Crystal, Space group, Method, Result
cesium lithium thallium oxide Cs₂Li₃TlO₄, Ibam, r2SCAN, unit-cell volume 659.6 Å³; number of formula units Z 4
Ag₂CaGeCl₆, R3, PBEsol, unit-cell volume (hexagonal axes) 726.8 Å³; number of atoms in the cell 30